Simulation summary

| formula | symmetry | method | result |
|---|---|---|---|
| Gd2PuO6 | Immm | r²SCAN+U | 5f orbital population per Pu atom (occupied states) 4.6; occupied Pu 5f band centre relative to the VBM -2.16 eV; 2p orbital population per O atom (occupied states) 4.7; occupied O 2p band centre relative to the VBM -2.55 eV |
| Bi2NiTiO6 | No. 14 | r²SCAN+U | 6s orbital population per Bi atom (occupied states) 1.8; occupied Bi 6s band centre relative to the VBM -8.39 eV; 6p orbital population per Bi atom (occupied states) 1.2; occupied Bi 6p band centre relative to the VBM -4.21 eV; 3d orbital population per Ni atom (occupied states) 8.2; occupied Ni 3d band centre relative to the VBM -3.01 eV |
| C14H9F3N4O | No. 2 | r²SCAN+rVV10 | 2p orbital population per N atom (occupied states) 3.1; occupied N 2p band centre relative to the VBM -5.15 eV; 2p orbital population per F atom (occupied states) 5.1; occupied F 2p band centre relative to the VBM -6.61 eV |
| SrGa7 | No. 12 | r2SCAN | 4s orbital population per Ga atom (occupied states) 1.1; mean energy of the filled gallium 4s states measured from the Fermi level -6.45 eV; 4p orbital population per Ga atom (occupied states) 2.1; mean energy of the filled gallium 4p states measured from the Fermi level -3.81 eV |
| C6H6CuN2O4 | No. 15 | r²SCAN+rVV10 | 2p orbital population per N atom (occupied states) 3.2; occupied N 2p band centre relative to the VBM -5.21 eV; 1s orbital population per H atom (occupied states) 0.7; occupied H 1s band centre relative to the VBM -6.50 eV |
| AcNpTiO6 | No. 149 | r²SCAN+U | 5f orbital population per Np atom (occupied states) 3.6; occupied Np 5f band centre relative to the VBM -1.75 eV; 3d orbital population per Ti atom (occupied states) 1.9; occupied Ti 3d band centre relative to the VBM -4.17 eV; 2p orbital population per O atom (occupied states) 4.7; occupied O 2p band centre relative to the VBM -3.34 eV |
| Cu2Au3Al2 | No. 71 | r2SCAN | 3d orbital population per Cu atom (occupied states) 9.8; mean energy of the filled copper 3d states measured from the Fermi level -3.21 eV; 5d orbital population per Au atom (occupied states) 9.6; mean energy of the filled gold 5d states measured from the Fermi level -5.54 eV; 3p orbital population per Al atom (occupied states) 2.6; mean energy of the filled aluminum 3p states measured from the Fermi level -4.61 eV |
| Sc2Hf4Ga3N3 | No. 15 | r2SCAN | 4p orbital population per Ga atom (occupied states) 2.3; mean energy of the filled gallium 4p states measured from the Fermi level -2.52 eV; 2p orbital population per N atom (occupied states) 4.1; mean energy of the filled nitrogen 2p states measured from the Fermi level -5.33 eV |